Simulation summary

FeCo4Al3 in P4/mmm | r2SCAN | net magnetization 0.68 Bohr magnetons per atom
Na6BP(PO4)2 in Imm2 | r2SCAN+rVV10 | net magnetization 0.00 Bohr magnetons per atom
Gd2Rh3Al in R-3m, at 7.5 GPa | r2SCAN | net magnetization 2.38 Bohr magnetons per atom
Mn3N2 in I4/mmm | PBEsol (remark: not the ground state) | net magnetization 1.30 Bohr magnetons per atom
EuPtIn in Pnma | r2SCAN | net magnetization 0.00 Bohr magnetons per atom
Mn3Si in P63/mmc, 120° magnetic order | HSE06 | net magnetization 0.00 Bohr magnetons per atom
LiSiBO4 in I-4 | r2SCAN | net magnetization 0.00 Bohr magnetons per atom
B19 TiAu martensite | rVV10 | net magnetization 0.45 Bohr magnetons per atom